DFT results

r²SCAN+rVV10 run on BaPdGe2 (space group Cmcm) finished: net moment = 0.00 μB/formula unit
r²SCAN run on Ca2Cd5 (space group Ibam, no. 72) finished: net moment = 0.00 μB/formula unit